Calculated properties

[r2SCAN+rVV10] CaBi₂Cu₂O₄Te₂ (space group #139): energy above hull (E_hull) = 62 meV atom⁻¹, cohesive energy E_c = 4.13 eV atom⁻¹, density of states at the Fermi level = 0.29 per eV per atom, bare electronic specific heat coefficient γ = 7.6 mJ/(mol K²), density ρ = 7.25 g/cm^3, heat of formation with spin-orbit effects included = -1.157 eV atom⁻¹
[r²SCAN] CaScSi2 (space group Amm2): energy above hull (E_hull) = 107 meV atom⁻¹, cohesive energy E_c = 4.49 eV atom⁻¹, density of states at the Fermi level = 0.56 per eV per atom, bare electronic specific heat coefficient γ = 5.24 mJ/(mol K²), density ρ = 2.84 g/cm^3
[r²SCAN] Ca3Sn2 (space group P4/mbm): energy above hull (E_hull) = 59 meV atom⁻¹, cohesive energy E_c = 3.25 eV atom⁻¹, density of states at the Fermi level = 0.44 per eV per atom, bare electronic specific heat coefficient γ = 5.15 mJ/(mol K²), density ρ = 3.77 g/cm^3, heat of formation with spin-orbit effects included = -0.703 eV atom⁻¹
[r2SCAN+rVV10] Y₈ZnTe₄Se₃ (space group #166): energy above hull (E_hull) = 14 meV atom⁻¹, cohesive energy E_c = 5.04 eV atom⁻¹, density of states at the Fermi level = 0.47 per eV per atom, bare electronic specific heat coefficient γ = 17.9 mJ/(mol K²), density ρ = 5.95 g/cm^3, heat of formation with spin-orbit effects included = -1.622 eV atom⁻¹